Computed values

TiV$_{2}$Cl$_{6}$ [No. 12] by r2SCAN+U+rVV10 shifted to the HSE06 gap => threshold energy for direct absorption of 1 per micrometer 2.86 eV, computed absorption onset relative to the band gap 0.12 eV, threshold energy for direct absorption of 10 per micrometer 2.88 eV, linear absorption coefficient (direct transitions, 589 nm) 0.00 per μm, limiting efficiency of a 0.5-micrometre-thick solar cell based on the direct absorption spectrum 4.2 %
Sc$_{4}$Rh$_{2}$Pd$_{3}$ [No. 164] by r2SCAN => ħω_p 4.02 eV, root-mean-square Fermi velocity 4.44 ×10⁵ m/s, bulk resistivity × electron mean free path 14.4 ×10⁻¹⁶ Ω m², lowest plasma frequency ω$_{p}$ 3.67 eV, ω$_{p}$,max 4.64 eV, best-axis ρλ 10.5 ×10⁻¹⁶ Ω m²
hexagonal Re (10-10) on top of orthorhombic perovskite BaTiO$_{3}$ (100) by r2SCAN+rVV10 => shortest interatomic distance across the interface 2.03 Å, interface dipole barrier 0.402 eV
Mg$_{14}$HfZn [No. 38] by r2SCAN => maximum ρλ over the transport axes 27.2 ×10⁻¹⁶ Ω m²
MnH10C8O12 [P-1] by r2SCAN with spin–orbit coupling => MCA constant 0.0086 MJ/m³, magnetocrystalline anisotropy energy 0.015 meV per magnetic atom, spin-only magnetisation 0.20 T
Sc$_{6}$NiSn$_{2}$ [No. 189] by r2SCAN => mean Bader effective charge Q$_{B}$ of Sc 1.28 e, mean Bader effective charge Q$_{B}$ of Ni -3.16 e, mean Bader effective charge Q$_{B}$ of Sn -2.27 e
antimonselite (Sb$_{2}$Se$_{3}$), Br on the Se site, 4c site (0.24, 0.25, 0.23), most favorable growth conditions for this defect by r2SCAN+rVV10 with HSE06 band edges (remark: The perfect crystal gains by a distortion that a defect or a carrier set off in another calculation, so it is probably unstable at 0 K, and these numbers are for the undistorted form) => E$_{f}$(q = +1, E$_{F}$ = E$_{VBM}$) 0.27 eV, E$_{f}$(q = -1, E$_{F}$ = E$_{VBM}$) 1.38 eV
TiCu$_{4}$Al [No. 65] by HSEsol => Debye temperature from elastic constants 412.2 K
C21H13CdNO4 [P-1] by r2SCAN+rVV10 => electron density-of-states effective mass 6.1 m0, effective density of states for electrons at T = 300 K 3.8e+20 cm^-3, energy offset of the second conduction band from the first 0.00 eV, m$_{h}$* 7.3 m0, DOS effective mass m*$_{DOS}$ (holes) 6.6 m0, N$_{V}$ (300 K) 4.3e+20 cm^-3
Ca$_{2}$CuAl$_{2}$ [No. 71] by r2SCAN => K$_{0}$ 49 GPa
Ca$_{5}$LaIn$_{4}$ [No. 123] by r2SCAN => V$_{zz}$ at the La nucleus -8.01 ×10²¹ V/m², asymmetry parameter η of the La EFG tensor 0.00, size of the La NMR quadrupolar coupling C$_{Q}$ 39.9 MHz, highest ν$_{NQR}$(La) 8.54 MHz
BaAuScS$_{3}$ [No. 11] by r2SCAN (remark: has imaginary modes; without LO-TO splitting) => highest-frequency Γ mode without LO–TO splitting 299 cm^-1
Ti$_{4}$Mo$_{2}$Ga$_{3}$C$_{3}$ [No. 15] by r2SCAN => formation energy -0.68 eV/atom
RaInSb [No. 62] by r2SCAN+rVV10 => ħω_p 0.93 eV, root-mean-square Fermi velocity 4.80 ×10⁵ m/s, bulk resistivity × electron mean free path 291 ×10⁻¹⁶ Ω m², lowest plasma frequency ω$_{p}$ 0.55 eV, ω$_{p}$,max 1.30 eV, best-axis ρλ 162 ×10⁻¹⁶ Ω m²
Mg$_{2}$GaVO$_{6}$ [No. 146] by LDA+U => conduction-band effective mass 1.27 m0
CaIn$_{2}$Se$_{4}$ [No. 66] by HSE06 => electronic part of the relative permittivity (ε$_{el}$) 6.56, optical index n 2.56, birefringence 0.394, reflectance R (hν < E$_{g}$) 0.192, electronic polarizability volume 29.7 Å³ per formula unit
MnN$_{2}$Se$_{2}$ [No. 164] by r2SCAN+rVV10 => formation energy -0.41 eV/atom
a-Ge–Nb–Bi–O (24.5 at.% Ge, 5.9 at.% Nb, 2.3 at.% Bi and 67.3 at.% O) by r2SCAN+rVV10 (remark: a learned potential made the glass) => density 3.989 g/cc, elastic modulus (E) 42.581 GPa, average cation coordination number 4.371, bond length (mean) 1.824 Å, ΔE$_{form}$ -1.918 eV/atom
Mg$_{4}$MnTe$_{4}$S [No. 82] by r2SCAN+rVV10 => Pugh ratio (K/G) 3.07, P-wave velocity V$_{P}$ 4.05 km s⁻¹, S-wave velocity V$_{S}$ 1.93 km s⁻¹, average sound velocity 2.17 km s⁻¹, Debye temperature (Θ$_{D}$) 207 K, minimum lattice thermal conductivity κ$_{min}$ 0.45 W/mK
La$_{4}$Pd$_{2}$In$_{5}$ [No. 10] by r2SCAN => V$_{zz}$ at the Pd nucleus 14.5 ×10²¹ V/m², asymmetry parameter η of the Pd EFG tensor 0.38, size of the Pd NMR quadrupolar coupling C$_{Q}$ 232 MHz, highest ν$_{NQR}$(Pd) 67.7 MHz
GaPTeS$_{3}$ [No. 1] by r2SCAN+rVV10 => ΔE$_{hull}$ 74 meV/atom, cohesive energy E$_{c}$ 3.43 eV/atom, density 3.57 g/cc, formation energy per atom including spin-orbit coupling -0.373 eV/atom
amorphous TiO2, interstitial N by HSE06 (remark: this method missed its lab check; a learned potential made the glass) => SD of vertical charge transition level from E$_{VBM}$ across defect sites (q: -3 → -2) 0.15 eV
GdScO$_{3}$ [No. 194] by r2SCAN => energy separation to the next valence band of the same spin 0.14 eV
V2WTe6 [C2/m] by r2SCAN+rVV10 => G-modulus 21.6 GPa, elastic modulus (E) 52.3 GPa, Poisson's ratio 0.21, density 7.45 g/cc, hydrostatic bulk modulus 28.0 GPa, elastic anisotropy (universal index) 1.7